Simulation summary

Crystal; Symmetry; Theory; Remark; Result
Fe5In3O12; No. 194; r2SCAN+U; -; net magnetic moment per formula unit 0.00 μB
Fe6HfIr; No. 123; PBEsol; another spin order may be lower; magnetic moment per formula unit 13.68 μB
HfTi5; No. 71; r2SCAN; -; magnetic moment 0.00 μB per formula unit
VC; P-6m2; PBEsol; another spin order may be lower; total spin moment per formula unit 0.57 μB
YNiGa; Pnma; r2SCAN; -; magnetic moment 0.00 μB per formula unit
Li5MnO4; No. 41; r2SCAN; the magnetic order is undecided; total magnetic moment 4.0 μB/formula unit
AuFeC2O6; R-3; LDA; "not the ground state; doubtful"; net moment per formula unit 4.86 μB
Au2CoNb; No. 123; PBEsol+SOC; another spin order may be lower; magnetic moment 1.66 μB per formula unit